At the DFT (r2SCAN) level, Pd$_3$AuSb (space group C2/c) shows an optical absorption per unit volume of a small spherical particle in water between 400 and 700 nm of 21 μm²/μm³ and an optical absorption per unit volume of a small spherical particle in water between 700 and 1350 nm of 5.5 μm²/μm³.

At the DFT (r2SCAN) level, YIr$_4$In (space group F-43m) shows an optical absorption per unit volume of a small spherical particle in water between 400 and 700 nm of 13 μm²/μm³ and an optical absorption per unit volume of a small spherical particle in water between 700 and 1350 nm of 3.8 μm²/μm³.

At the DFT (r2SCAN) level, Au$_4$Zn$_5$ (space group C2/m) shows an optical absorption per unit volume of a small spherical particle in water between 400 and 700 nm of 15 μm²/μm³ and an optical absorption per unit volume of a small spherical particle in water between 700 and 1350 nm of 2.3 μm²/μm³.

According to DFT (r2SCAN), Hf$_{12}$TiAl$_3$ (space group P4/mmm) has an optical absorption per unit volume of a small spherical particle in water between 400 and 700 nm of 15 μm²/μm³ and an optical absorption per unit volume of a small spherical particle in water between 700 and 1350 nm of 4.0 μm²/μm³.

At the r2SCAN+rVV10 level, Sr$_2$MgAg$_3$Bi$_4$ (space group P-4m2) shows an optical absorption per unit volume of a small spherical particle in water between 400 and 700 nm of 12 μm²/μm³ and an optical absorption per unit volume of a small spherical particle in water between 700 and 1350 nm of 8.0 μm²/μm³.

According to DFT (r2SCAN), Ta$_2$NbB$_4$ (space group Immm) has an optical absorption per unit volume of a small spherical particle in water between 400 and 700 nm of 14 μm²/μm³ and an optical absorption per unit volume of a small spherical particle in water between 700 and 1350 nm of 5.2 μm²/μm³.

At the r2SCAN+rVV10 level, CsLiTe$_2$ (space group I-42d) shows an optical absorption per unit volume of a small spherical particle in water between 400 and 700 nm of 8.6 μm²/μm³ and an optical absorption per unit volume of a small spherical particle in water between 700 and 1350 nm of 26 μm²/μm³.

At the DFT (r2SCAN) level, La$_2$Zn$_4$GeSi$_3$ (space group P-4m2) shows an optical absorption per unit volume of a small spherical particle in water between 400 and 700 nm of 12 μm²/μm³ and an optical absorption per unit volume of a small spherical particle in water between 700 and 1350 nm of 4.2 μm²/μm³.